Calculated properties

* MnCd3Cl8 (space group R-3m): r2SCAN+U+rVV10 hole effective mass in the ab plane 2.5 m_e, m*_h,∥c 2.6 m_e